r2SCAN meta-GGA predicts that MoY2N4 in Imma has a cell volume per atom of 14 A^3/atom.
HSE06 hybrid DFT predicts that Al6Cu6Si11P20Se4 in P1 has a cell volume per atom of 19 A^3/atom.
r2SCAN meta-GGA gives TiP2O7 in P21/c a cell volume per atom of 13 A^3/atom.
r2SCAN meta-GGA gives GaNb2 in I4/mmm a cell volume per atom of 17 A^3/atom.